Computed values

Compound & Space group & Theory & Softest optical mode frequency at q = 0 (negative if unstable) [1/cm] \\
\hline
Nb$_{3}$Ru & Fm$\bar{3}$m & GGA-PBEsol & 197.0 \\